| Compound | Functional | Remark | Electron Schottky barrier [eV] | Hole Schottky barrier [eV] |
|---|---|---|---|---|
| orthorhombic YGe(001) deposited on double perovskite Ca3WO6(10-1) | r²SCAN+rVV10 with HSE06 band edges | this method failed a lab check: a barrier's change between two metals on one substrate | 0.313 | 4.31 |
| Ti5Si3 on In2AsP(110) | r²SCAN with HSE06 band edges | this method failed a lab check: a barrier's change between two contacts on one III–V crystal; this method failed a lab check: a barrier's change between two nitrides or other such compounds on Si or Ge | -0.230 | 0.981 |
| MgPd/3C-SiC(100) metal-semiconductor junction | r²SCAN with HSE06 band edges | this method failed its lab check | 0.72 | 1.50 |
| cubic YSb(100) deposited on hexagonal SrCuAs(10-10) | r²SCAN+rVV10 with HSE06 band edges | this method failed a lab check: a barrier's change between two metals on one substrate | 0.68 | -0.16 |